Tl2CuPaSe4 (space group P2/m, no. 10) / r2SCAN+rVV10 / theoretical smallest valence-to-conduction band separation at the same k-point: 0.16 eV / theoretical SOC-corrected band gap: 0.00 eV
U2Pt2In (space group P4/mbm, no. 127) / PBEsol+D3(BJ)-ATM (remark: not the ground state) / N(E) within ~0.2 eV of EF: 2.497 states/eV per atom / spin polarisation in the vicinity of the Fermi level: 67.64 % / largest on-site spin moment: 1.412 μ_B